{"formula": "Mn₅Sn(PO₄)₆", "sg": "P1", "xc": "r2SCAN+U", "elastic constant (C45) [GPa]": 0.6, "elastic constant (C46) [GPa]": 0.3, "elastic constant (C56) [GPa]": -8.6}
{"formula": "Ta₄Nb₄MnFe", "sg": "Cmmm", "case": "[010] axis strained uniaxially by +0.8%", "xc": "HSE06", "density of states within about 0.2 eV of the Fermi level [states/eV per atom]": 0.548, "uniaxial stress, positive in tension [GPa]": 1.848}
{"formula": "Ta₆V₃Fe₃C₂", "sg": "Imm2", "xc": "r2SCAN", "states at the Fermi level [per eV per atom]": 0.57}
{"formula": "Ti₂AuN", "sg": "P4/nmm", "xc": "r2SCAN", "density [g/cm³]": 9.51, "energy above competing phases [meV/atom]": 86, "cohesive energy [eV/atom]": 5.57, "states at Fermi level [per eV per atom]": 0.46}